First-principles data

formula, symmetry, method, "unit cell volume (hexagonal axes, Z = 3) [Å³]", volume per atom [Å³]
In2Au3Sc2, R-3m, HSE12s, 449.4, 21.40